Computed values

DFT-r2SCAN run on Pd₃AgSb₈ [R3̄] finished: ΔE_hull = 42 meV/atom, cohesion energy = 3.18 eV atom⁻¹, DOS(EF) = 0.34 per eV per atom, γ_band = 9.7 mJ/(mol K²), mass density = 8.16 g/cm3, DFT+SOC formation energy = -0.215 eV atom⁻¹
DFT-r2SCAN run on CeMgRuRh [Pmmm] finished: ΔE_hull = 35 meV/atom, cohesion energy = 4.84 eV atom⁻¹, DOS(EF) = 0.47 per eV per atom, γ_band = 4.44 mJ/(mol K²), mass density = 8.80 g/cm3
PBEsol+DMFT run on MoPAs [Cmc2₁] finished: electronic specific heat coefficient Cel/T = 1.419 mJ/(mol K²)
PBEsol+DMFT run on RuIr₅ [Cmmm], (001) biaxial strain, ε = +2% finished: electronic specific heat coefficient Cel/T = 13.536 mJ/(mol K²)
DFT-r2SCAN run on Li2Ca7TlN2 [Cmmm] finished: ΔE_hull = 10 meV/atom, cohesion energy = 3.01 eV atom⁻¹, DOS(EF) = 0.51 per eV per atom, γ_band = 14.5 mJ/(mol K²), mass density = 2.80 g/cm3, DFT+SOC formation energy = -0.579 eV atom⁻¹
PBEsol+DMFT run on MgTi₂Nb [P4/mmm] finished: electronic specific heat coefficient Cel/T = 14.688 mJ/(mol K²)
DFT-PBEsol run on alpha-quartz silicon dioxide (SiO2) finished: lowest q = 0 optical phonon frequency ν_opt (minus sign if imaginary) = 121.4 cm⁻¹, linear thermal expansion coefficient perpendicular to the c axis at 300 K = 15.47 ×10⁻⁶ K⁻¹, linear expansion coefficient α∥c at 300 K = 11.39 ×10⁻⁶ K⁻¹, Grüneisen coefficient at a temperature of 300 K = 0.665, constant-pressure heat capacity at 300 K = 45.60 J/(mol K), entropy (298.15 K) = 44.10 J/(mol K) [observed: linear thermal expansion coefficient 13.2 10⁻⁶/K (α-quartz, single crystal, in the basal plane), linear thermal expansion coefficient 7.97 10⁻⁶/K (α-quartz, single crystal, along c), Grüneisen parameter 0.668 (α-quartz, 293 K, from measured expansion, bulk modulus and heat capacity), heat capacity 44.39 J/(mol K) (low quartz (α), 298 K), standard entropy 41.84 J/(mol K) (alpha quartz)]
DFT-r2SCAN run on Ti₂Nb₃Mo₂ [C2/m] finished: ΔE_hull = 52 meV/atom, cohesion energy = 5.74 eV atom⁻¹, DOS(EF) = 1.33 per eV per atom, γ_band = 21.98 mJ/(mol K²), mass density = 7.97 g/cm3
DFT-r2SCAN run on La2Ni2Al [P4/mbm] finished: ΔE_hull = 73 meV/atom, cohesion energy = 4.50 eV atom⁻¹, DOS(EF) = 0.70 per eV per atom, γ_band = 8.25 mJ/(mol K²), mass density = 6.58 g/cm3
r2SCAN+rVV10, harmonic run on TiVP [Pnma] finished: r2SCAN ratio of the top to the bottom of the first phonon gap (1 if gapless) = 1, zero-point energy (r2SCAN) = 55.0 meV/atom, r2SCAN vibrational entropy at 298 K = 58.5 J/(mol K)
PBEsol+DMFT run on CrCo2 [Cm], at 8 GPa finished: electronic specific heat coefficient Cel/T = 14.115 mJ/(mol K²)
DFT-r2SCAN run on BaSr₄In₅ [P4/mmm] finished: ΔE_hull = 28 meV/atom, cohesion energy = 2.66 eV atom⁻¹, DOS(EF) = 0.24 per eV per atom, γ_band = 5.6 mJ/(mol K²), mass density = 5.07 g/cm3